Calculated properties

When Cs2LiVCl6 (space group P-3m1) is calculated with r2SCAN+U+rVV10, the cell volume (Z = 1) is 264.2 Å³. When FeCu2Sn4 (space group I4/mmm) is calculated with HSE06 hybrid DFT, the unit cell volume is 263.1 Å³ and the number of atoms in the cell is 14.